Calculations on YPd3Bi3 (Cmcm, orthorhombic) with r2SCAN+rVV10 yield a net moment of 0.00 μB/formula unit. With DFT-r2SCAN, we obtain for AuCu3-type UAl3 (remark: not the ground state) a net moment of 2.70 μB/formula unit. With DFT-r2SCAN, we obtain for Tb2TeS (R3m, rhombohedral) (remark: 4f moments left out) a net moment of 0.00 μB/formula unit. Calculations on U2O2Cl5 (Cmmm, orthorhombic) with TASK (remark: other calculations of this phase find no net moment) yield a net moment of 3.00 μB/formula unit. Calculations on Tl2ReTc3O16 (P1, triclinic) with r2SCAN+rVV10 yield a net moment of 0.00 μB/formula unit. Calculations on RbCeTe2 (R-3m) with r2SCAN+rVV10 yield a net moment of 0.00 μB/formula unit. With PBE+U, we obtain for Eu3STe2 (P-3m1, trigonal) (remark: another spin order may be lower) a net moment of 21.0 μB/formula unit. Calculations on HfFeRu4Ge2 (I41/amd) with r2SCAN+rVV10 yield a net moment of 4.1 μB/formula unit. Calculations on LiFe2IO6 (R3) with DFT (LDA) yield a net moment of 0.00 μB/formula unit. With r2SCAN+rVV10, we obtain for NdSmN2 (R-3m) (remark: 4f moments left out) a net moment of 0.00 μB/formula unit. Calculations on Ba3HfSe5 (C2/m, monoclinic) with DFT-r2SCAN yield a net moment of 0.00 μB/formula unit. Calculations on MnNi2Ir (I-4m2, tetragonal) with DFT-r2SCAN yield a net moment of 0.00 μB/formula unit. With DFT-r2SCAN, we obtain for Mg2Hg3Se5 (I-4m2) a net moment of 0.00 μB/formula unit. With DFT-r2SCAN, we obtain for Rb2AlBO4 (F-43m, cubic) a net moment of 0.00 μB/formula unit. Calculations on MnCoPd2Ni8 (P-1, triclinic) with DFT (LDA) (remark: another spin order may be lower) yield a net moment of 10.40 μB/formula unit. With DFT-r2SCAN, we obtain for KMn5Ge3 (I4/mmm, tetragonal) (remark: the magnetic order is undecided) a net moment of 4.06 μB/formula unit. With vdW-DF2, we obtain for Mo3Sb7 (Im-3m, cubic) a net moment of 0.00 μB/formula unit. With DFT-r2SCAN, we obtain for W25Mo3GeAs (P4mm, tetragonal) a net moment of 0.00 μB/formula unit. Calculations on CdZnS2 (Pna21) with DFT-r2SCAN yield a net moment of 0.00 μB/formula unit. Calculations on MnFe3Au2C2 (Pm) with rev-vdW-DF2 (remark: another spin order may be lower) yield a net moment of 7.60 μB/formula unit. With DFT-r2SCAN, we obtain for SrAu2Ge2 (I4/mmm, tetragonal) a net moment of 0.00 μB/formula unit. Calculations on CaZn4Te5 (I-4m2, tetragonal) with r2SCAN+rVV10 yield a net moment of 0.00 μB/formula unit. Calculations on NiZr4N5 (I4/m, tetragonal) with DFT-HSE06 (remark: another spin order may be lower) yield a net moment of 2.01 μB/formula unit. Calculations on BaLa2FeO6 (R-3, rhombohedral) with DFT (LDA) (remark: another spin order may be lower) yield a net moment of 2.0 μB/formula unit. Calculations on Rb2LiRhI6 (Fm-3m, cubic) with DFT-r2SCAN yield a net moment of 0.00 μB/formula unit. Calculations on BaTi8O16 (C2/c, monoclinic) with r2SCAN+U yield a net moment of 0.00 μB/formula unit. With DFT-r2SCAN, we obtain for EuSeO4 (Cmcm, orthorhombic) a net moment of 6.98 μB/formula unit. With DFT-HSE06, we obtain for CrP2O6 (C2/c, monoclinic) a net moment of 0.00 μB/formula unit. With SCAN, we obtain for V5Si3 (I4/mcm, tetragonal) (remark: in its own antiferromagnetic order) a net moment of 0.00 μB/formula unit. Calculations on Ba3In3SnB4N4 (P3m1, trigonal) with DFT-r2SCAN (remark: the magnetic order is undecided) yield a net moment of 0.91 μB/formula unit. Calculations on MgCu2-type ZrV2 with DFT-PBEsol yield a net moment of 0.00 μB/formula unit. With DFT-r2SCAN, we obtain for Rb3CuF5 (I4/mcm) (remark: the magnetic order is undecided) a net moment of 1.00 μB/formula unit.